First-principles data

According to MACE-MPA-0 (machine-learned potential), Ga4P3As in Pmm2, #25 has a unit cell volume (8 atoms) of 172.2 Å³. At the PET-OMat-S (machine-learned potential) level, ZrRuSb in F-43m shows a conventional cell volume (Z = 4) of 255.0 Å³ and a volume per atom of 21.25 Å³. According to DFT (r2SCAN), AgBiOTe in P4/nmm, #129 has a conventional cell volume (Z = 2) of 169.9 Å³. According to DFT (PBE), WReO6 in P4/mmm, #123 has a unit cell volume (Z = 1) of 110.9 Å³ and a volume per atom of 13.87 Å³. At the DFT (r2SCAN) level, LaIrSiN in P4/nmm, #129 shows a unit-cell volume (Z = 2) of 132.6 Å³ and a volume per atom of 16.58 Å³. According to CHGNet 0.3.0 (machine-learned potential), γ-VH2 in Fm-3m has a cell volume V (Z = 4) of 73.76 Å³ and a volume per atom of 6.146 Å³. At the N12 level, In4N3P in Cm, #8 shows a unit cell volume of 560.4 Å³, a number of atoms in the cell of 32 and a volume per atom of 17.51 Å³. At the DFT (r2SCAN) level, Y3Co3Zn in Cmcm shows a unit-cell volume of 535.4 Å³, a number of formula units Z of 4 and a volume per atom of 19.12 Å³. According to r2SCAN+rVV10, C6H5AgN2O2S in P21/c, #14 has a unit cell volume of 691.6 Å³, a number of formula units Z of 4 and a volume per atom of 10.17 Å³. At the DFT-LDA level, Zn2Sn2Sb3P in C2, #5 shows a volume of the conventional unit cell of 443.2 Å³ and a number of formula units Z of 2. At the r2SCAN+rVV10 level, InTe in P63/mmc, #194 shows a volume of the unit cell (Z = 4) of 287.5 Å³. According to vdW-DF3-opt2, BiSbTe2Br2 in Pm, #6 has a cell volume (6 atoms) of 208.1 Å³.